Calculations on monoclinic Y4N2Br3Cl3 in Cm, no. 8 with r2SCAN yield a mean distance from Cl to its 3 nearest neighbours of 2.791 Å and a mean distance from Br to its 3 nearest neighbours of 2.945 Å.